Simulation summary

DFT-r2SCAN run on Rb3Rh2IrSe6 (C2/m) finished: 4p orbital population per Se atom (occupied states) = 4.6, VBM-referenced center of mass of the occupied Se 4p partial DOS = -3.10 eV
DFT-r2SCAN run on monoclinic Mn5S6 (No. 12) finished: 3d orbital population per Mn atom (occupied states) = 5.2, band center ε_3d − EF of occupied Mn states = -3.59 eV, 3p orbital population per S atom (occupied states) = 5.0, band center ε_3p − EF of occupied S states = -3.75 eV
DFT-r2SCAN run on monoclinic Ba2Ag2In3 (No. 12) finished: 5p orbital population per In atom (occupied states) = 2.6, band center ε_5p − EF of occupied In states = -2.25 eV
DFT-r2SCAN run on tetragonal Ca2Ag4InSn3 (No. 115) finished: 5s orbital population per Sn atom (occupied states) = 1.6, band center ε_5s − EF of occupied Sn states = -7.45 eV, 5p orbital population per Sn atom (occupied states) = 3.4, band center ε_5p − EF of occupied Sn states = -2.45 eV
DFT-r2SCAN run on BiPt2O6 (P-31m) finished: 2p orbital population per O atom (occupied states) = 4.9, band center ε_2p − EF of occupied O states = -3.89 eV
DFT-r2SCAN run on monoclinic IrSnP (No. 14) finished: 5d orbital population per Ir atom (occupied states) = 8.0, band center ε_5d − EF of occupied Ir states = -3.31 eV, 5s orbital population per Sn atom (occupied states) = 1.5, band center ε_5s − EF of occupied Sn states = -6.87 eV, 5p orbital population per Sn atom (occupied states) = 2.4, band center ε_5p − EF of occupied Sn states = -3.23 eV
DFT-r2SCAN run on monoclinic K2Li3GaO4 (No. 14) finished: 3p orbital population per K atom (occupied states) = 5.9, VBM-referenced center of mass of the occupied K 3p partial DOS = -12.40 eV, 4s orbital population per Ga atom (occupied states) = 0.5, VBM-referenced center of mass of the occupied Ga 4s partial DOS = -4.47 eV, 4p orbital population per Ga atom (occupied states) = 0.8, VBM-referenced center of mass of the occupied Ga 4p partial DOS = -2.36 eV
DFT-r2SCAN run on tetragonal YFeCoSi2 (No. 119) finished: 3p orbital population per Si atom (occupied states) = 3.0, band center ε_3p − EF of occupied Si states = -3.51 eV